Simulation summary

## hexagonal tin disulfide (space group #186)
DFT-PBE results
unit cell volume: 166.4 Å³
number of atoms in the cell: 6

## orthorhombic Ag2GeSeTe2 (space group #36)
PET-MAD-S 1.6 (machine-learned potential) results
volume of the unit cell (Z = 4): 706.5 Å³
volume per atom: 29.44 Å³

## orthorhombic Li7Cu (space group #69)
r2SCAN+rVV10 results
volume of the unit cell (Z = 4): 559.0 Å³

## monoclinic Li3AgBr3I (space group #8)
DFT-PBEsol results
cell volume V: 432.4 Å³
number of formula units Z: 2

## cubic zirconium silicate (space group #216)
optB88-vdW results
unit cell volume: 573.7 Å³
number of atoms in the cell: 24

## orthorhombic zirconium(IV) nitride (space group #62)
PET-MAD-S 1.6+D3(BJ) (machine-learned potential) results
conventional cell volume (28 atoms): 345.0 Å³
volume per atom: 12.32 Å³

## WMoGe4 (space group P4/mmm)
DFT-r2SCAN results
volume of the unit cell (6 atoms): 90.28 Å³

## tetragonal Mg3Rh3Ga (space group #107)
DFT (LDA) results
conventional cell volume: 205.2 Å³
number of atoms in the cell: 14

## Zr2CAs (space group P63/mmc)
DFT-PBEsol results
unit cell volume: 128.0 Å³
number of formula units Z: 2

## orthorhombic W2MoVO8 (space group #65)
DFT-PBEsol results
remark: doubtful
unit-cell volume: 255.8 Å³
number of formula units Z: 2
volume per atom: 10.66 Å³

## orthorhombic CaPdAl2Ge (space group #42)
DFT-r2SCAN results
volume of the conventional unit cell (20 atoms): 379.3 Å³

## orthorhombic Nd3NSe3 (space group #62)
r2SCAN+rVV10 results
unit cell volume (Z = 4): 708.1 Å³